DFT results

DFT (LDA) gives TaTe$_{2}$ (tantalum ditelluride) [P6$_{3}$/mmc, hexagonal] a conventional cell volume (Z = 2) of 152.1 Å³ and a volume per atom of 25.35 Å³.
SCAN+rVV10 gives VClBr$_{3}$ [Pmn2$_{1}$, orthorhombic] a cell volume (Z = 2) of 316.6 Å³ and a volume per atom of 31.66 Å³.
r2SCAN+D3(BJ) gives In2TeSe [P3m1] a unit cell volume of 522.5 Å³, a number of atoms in the cell of 16 and a volume per atom of 32.66 Å³.
r2SCAN+U predicts that RbFeSe$_{2}$O$_{8}$ [P321, trigonal] has a unit cell volume (Z = 1) of 194.0 Å³.